Computed values

At the r²SCAN level, Sc4Co2IrCu (R-3m, No. 166) shows a mean atoms-in-molecules (AIM) charge on Sc of 1.51 e, a mean atoms-in-molecules (AIM) charge on Co of -1.14 e, a mean atoms-in-molecules (AIM) charge on Ir of -2.37 e and a mean atoms-in-molecules (AIM) charge on Cu of -1.38 e. According to r2SCAN+rVV10, Sr4Ge2Bi5 (P2/m) has a mean atoms-in-molecules (AIM) charge on Sr of 1.37 e, a mean atoms-in-molecules (AIM) charge on Ge of -0.91 e and a mean atoms-in-molecules (AIM) charge on Bi of -0.73 e.